Calculated properties

| Compound | Space group | Case | Theory | Cleaving energy [J m⁻²] |
|---|---|---|---|---|
| WSSe | Cm, monoclinic | sheet, 2-layer-thick film | PBE+D3(BJ) | 0.61 |
| Pt3SSe5 | Cm | sheet, 2 layers | LDA | 0.49 |
| GaInSe2 | P3m1, trigonal | sheet, 2-layer-thick film | PET-MAD-S 1.6+D3(BJ) (machine-learned potential) | 0.31 |
| ZnMgCl4 | P2/m, monoclinic | sheet, 2-layer-thick film | PBE+D3(BJ) | 0.21 |
| BiSbTe2Se | R3m, rhombohedral | sheet, 2-layer-thick film | LDA | 0.36 |
| 1T-SnSe2 | - | sheet, 2-layer-thick film | PBE+D3(BJ) | 0.37 |
| TiHf3S8 | P2/m, monoclinic | sheet, 2-layer-thick film | PBE+D3(BJ) | 0.44 |
| InBr | Cmcm | sheet, 1 layer | LDA | 0.39 |
| GaS | R-3m, rhombohedral | sheet, 2-layer-thick film | PBE+D3(BJ) | 0.29 |
| Sb2Te3 | R-3m, rhombohedral | sheet, 3-layer-thick film | PBE+D3(BJ) | 0.48 |
| MoZrTeO8 | P3m1, trigonal | sheet, layer number N = 1 | PET-OMAD-S+D3(BJ) (machine-learned potential) | 0.50 |
| BiLiCl2Br2 | Cmmm, orthorhombic | sheet, 5-layer-thick film | PBE+D3(BJ) | 0.24 |